La6P2Se3S (space group C2/m) by r2SCAN+rVV10 -> number of 5d electrons per lanthanum atom in filled states 2.0, number of 4f electrons per lanthanum atom in filled states 0.2, centre of gravity of the occupied La 4f states with respect to the Fermi energy -2.44 eV, number of 3p electrons per phosphorus atom in filled states 3.7, centre of gravity of the occupied P 3p states with respect to the Fermi energy -2.71 eV, number of 4p electrons per selenium atom in filled states 4.5
Ba-In-Ga compound Ba2In3Ga (space group Cm, #8) by r2SCAN meta-GGA -> number of 4s electrons per gallium atom in filled states 1.3, centre of gravity of the occupied Ga 4s states with respect to the Fermi energy -6.22 eV, number of 4p electrons per gallium atom in filled states 2.5, centre of gravity of the occupied Ga 4p states with respect to the Fermi energy -2.35 eV
Mg30CdZnO32 (space group P4/mmm) by r2SCAN meta-GGA -> number of 4d electrons per cadmium atom in filled states 9.9, normalized first moment of the occupied Cd 4d projected density of states about the VBM -6.44 eV, number of 3d electrons per zinc atom in filled states 9.9, normalized first moment of the occupied Zn 3d projected density of states about the VBM -4.33 eV, number of 2p electrons per oxygen atom in filled states 5.5, normalized first moment of the occupied O 2p projected density of states about the VBM -2.19 eV
FeGa2Al6 (space group P-62m) by r2SCAN meta-GGA -> number of 3p electrons per aluminum atom in filled states 2.0, centre of gravity of the occupied Al 3p states with respect to the Fermi energy -4.49 eV
LaNiPt2 (space group R-3m) by r2SCAN meta-GGA -> number of 5d electrons per platinum atom in filled states 8.9, centre of gravity of the occupied Pt 5d states with respect to the Fermi energy -3.68 eV
NbRhTe5 (niobium rhodium telluride) (space group Cmcm, #63) by r2SCAN+rVV10 -> number of 5p electrons per tellurium atom in filled states 4.1, centre of gravity of the occupied Te 5p states with respect to the Fermi energy -2.95 eV
KTlSnSe2 (potassium thallium tin selenide) (space group C2/m, #12) by r2SCAN+rVV10 -> number of 3p electrons per potassium atom in filled states 6.0, normalized first moment of the occupied K 3p projected density of states about the VBM -14.14 eV, number of 6s electrons per thallium atom in filled states 1.8, normalized first moment of the occupied Tl 6s projected density of states about the VBM -4.77 eV, number of 6p electrons per thallium atom in filled states 1.1, number of 5s electrons per tin atom in filled states 1.7
La-Pd-Zn compound La2Pd5Zn (space group I4mm, #107) by r2SCAN meta-GGA -> number of 5d electrons per lanthanum atom in filled states 2.0, centre of gravity of the occupied La 5d states with respect to the Fermi energy -3.14 eV, number of 4f electrons per lanthanum atom in filled states 0.2, centre of gravity of the occupied La 4f states with respect to the Fermi energy -2.84 eV, number of 4d electrons per palladium atom in filled states 9.3, centre of gravity of the occupied Pd 4d states with respect to the Fermi energy -3.38 eV
MgHfZr2N4 (space group P2/m) by r2SCAN meta-GGA -> number of 5d electrons per hafnium atom in filled states 2.3, centre of gravity of the occupied Hf 5d states with respect to the Fermi energy -4.77 eV, number of 4d electrons per zirconium atom in filled states 2.4, centre of gravity of the occupied Zr 4d states with respect to the Fermi energy -4.43 eV, number of 2p electrons per nitrogen atom in filled states 4.3, centre of gravity of the occupied N 2p states with respect to the Fermi energy -4.89 eV
GaVMo3S8 (gallium vanadium molybdenum sulfide) (space group R3m, #160) by r2SCAN meta-GGA -> number of 4s electrons per gallium atom in filled states 1.0, normalized first moment of the occupied Ga 4s projected density of states about the VBM -8.79 eV, number of 4p electrons per gallium atom in filled states 1.7, number of 3d electrons per vanadium atom in filled states 3.8, normalized first moment of the occupied V 3d projected density of states about the VBM -2.27 eV, number of 4d electrons per molybdenum atom in filled states 5.1
Ba-Zn-In compound Ba3ZnIn2 (space group Cmmm, #65) by r2SCAN meta-GGA -> number of 5p electrons per indium atom in filled states 2.7, centre of gravity of the occupied In 5p states with respect to the Fermi energy -1.04 eV
IrV3Te8 (space group C2/m) by r2SCAN+rVV10 -> number of 5p electrons per tellurium atom in filled states 4.2, centre of gravity of the occupied Te 5p states with respect to the Fermi energy -2.91 eV
Sr4GaON3 (space group Pbca, #61) by r2SCAN meta-GGA -> number of 2p electrons per nitrogen atom in filled states 4.6, normalized first moment of the occupied N 2p projected density of states about the VBM -1.55 eV
CaAu2SiTe4 (space group I222, #23) by r2SCAN+rVV10 -> number of 5d electrons per gold atom in filled states 9.8, normalized first moment of the occupied Au 5d projected density of states about the VBM -3.37 eV, number of 3p electrons per silicon atom in filled states 2.5, number of 5s electrons per tellurium atom in filled states 1.8, normalized first moment of the occupied Te 5s projected density of states about the VBM -11.21 eV, number of 5p electrons per tellurium atom in filled states 4.5
cubic rubidium germanium iodide by r2SCAN+rVV10 -> number of 4p electrons per rubidium atom in filled states 6.0, normalized first moment of the occupied Rb 4p projected density of states about the VBM -11.77 eV, number of 4s electrons per germanium atom in filled states 1.9, normalized first moment of the occupied Ge 4s projected density of states about the VBM -7.75 eV, number of 4p electrons per germanium atom in filled states 2.0, number of 5p electrons per iodine atom in filled states 5.3
V-Ni-Zn compound VNi5Zn4 (space group P4/mmm, #123) by r2SCAN meta-GGA -> number of 3d electrons per vanadium atom in filled states 4.0, centre of gravity of the occupied V 3d states with respect to the Fermi energy -2.00 eV, number of 3d electrons per nickel atom in filled states 9.0, centre of gravity of the occupied Ni 3d states with respect to the Fermi energy -1.91 eV, number of 3d electrons per zinc atom in filled states 10, centre of gravity of the occupied Zn 3d states with respect to the Fermi energy -7.47 eV